WC gives HfWGeSi3 (space group P4mm) a cell volume V (Z = 1) of 90.10 Å³ and a volume per atom of 15.02 Å³.
r2SCAN+rVV10 gives barium orthothiophosphate (Ba3P2S8) (space group P21/c) a unit cell volume of 1333 Å³ and a number of atoms in the cell of 52.
r2SCAN gives Mo2Co3 (space group R-3m) a unit cell volume (hexagonal axes, 15 atoms) of 195.8 Å³ and a volume per atom of 13.05 Å³.
r2SCAN gives Mg6Ag5Al (space group Immm) a unit cell volume of 435.6 Å³ and a number of formula units Z of 2.
PBEsol gives Na2InBS4 (space group I-4) a unit cell volume (Z = 2) of 338.2 Å³.
PET-OMat-S (machine-learned potential) predicts that PdCu2Sn (space group P-6m2) has a unit-cell volume (Z = 1) of 68.89 Å³.
HSE06 predicts that cadmium metasilicate (CdSiO3) (space group R-3c) has a cell volume (hexagonal axes, Z = 6) of 273.9 Å³.
PBE gives TiNbRu2 (space group Fm-3m) a volume of the unit cell (16 atoms) of 245.3 Å³.
r2SCAN predicts that NaHg2InTe4 (space group I-4) has a cell volume V (16 atoms) of 589.1 Å³.
MACE-MPA-0 (machine-learned potential) predicts that Mg4CuO5 (space group Immm) has a cell volume (20 atoms) of 193.3 Å³ and a volume per atom of 9.664 Å³.
SevenNet-0 (machine-learned potential) predicts that GeSi3 (space group Imm2) has a unit cell volume of 340.6 Å³ and a number of formula units Z of 4.
EAM (force field) gives MgTiPtPd (space group F-43m) a unit cell volume (16 atoms) of 273.9 Å³.
r2SCAN gives Sc2As (space group I4/mmm) a unit-cell volume of 239.4 Å³ and a number of formula units Z of 4.
PW91 gives ScGaF6 (space group R-3) a volume of the conventional unit cell (hexagonal axes, Z = 3) of 352.9 Å³.
LDA predicts that CsBiS2 (space group R-3m) has a unit-cell volume (hexagonal axes, Z = 3) of 344.5 Å³ and a volume per atom of 28.71 Å³.
r2SCAN gives Ir2Si3 (space group P63/mmc) a unit cell volume of 152.0 Å³ and a number of atoms in the cell of 10.
rev-vdW-DF2 gives Ga3AlNAs3 (space group Pmm2) a cell volume V (8 atoms) of 159.1 Å³.
PET-MAD-S 1.6+D3(BJ) (machine-learned potential) predicts that FrLuS2 (space group R-3m) has a volume of the conventional unit cell (hexagonal axes) of 338.7 Å³ and a number of atoms in the cell of 12.
vdW-DF2 gives Tl2CrFCl3 (space group Immm) a volume of the unit cell (Z = 2) of 368.5 Å³.
r2SCAN gives SbGa3N2As2 (space group P3m1) a cell volume V of 137.6 Å³ and a number of atoms in the cell of 8.
r2SCAN predicts that Zr4RuPd (space group P4/mmm) has a unit cell volume (Z = 1) of 117.1 Å³ and a volume per atom of 19.52 Å³.
GFN1-xTB (tight binding) gives tungsten (W) (space group Im-3m) a cell volume V of 34.16 Å³ and a number of atoms in the cell of 2.
rigid-ion Morse (force field) predicts that BaEr2CoO5 (space group Immm) has a unit cell volume (18 atoms) of 248.0 Å³ and a volume per atom of 13.78 Å³.
PBE gives rhombohedral indium(III) oxide a volume of the unit cell (hexagonal axes) of 398.3 Å³, a number of formula units Z of 6 and a volume per atom of 13.28 Å³.